TaAg2SbO6 in #148 was studied in DFT-PBE, where its cell volume V (hexagonal axes, 30 atoms) equals 370.1 Å³ and its volume per atom equals 12.34 Å³.
Within r²SCAN+rVV10, K2Cu3S2Cl in R-3m is found to have a unit cell volume (hexagonal axes) of 583.2 Å³ and a number of formula units Z of 3.
C20H16Br2 in P-1 was studied in r²SCAN+D3(BJ) (remark: doubtful: the cell isn't fully relaxed), where its unit cell volume equals 389.9 Å³, its number of atoms in the cell equals 38 and its volume per atom equals 10.26 Å³.
Pt8WV2 in #12 was studied in DFT (r2SCAN), where its conventional cell volume equals 328.5 Å³ and its number of atoms in the cell equals 22.
PtMgBa in #62 was studied in DFT (r2SCAN), where its unit-cell volume (12 atoms) equals 321.6 Å³.
Within DFT (r2SCAN), Lu2Co2O7 in Fd-3m is found to have a conventional cell volume of 913.4 Å³, a number of atoms in the cell of 88 and a volume per atom of 10.38 Å³.
Within DFT-PBE, europium(II) titanate in #140 is found to have a unit cell volume of 240.2 Å³ and a number of formula units Z of 4.
Within r²SCANh, Ag8Hf4TaO32P7 in #1 is found to have a unit cell volume of 758.2 Å³ and a number of atoms in the cell of 52.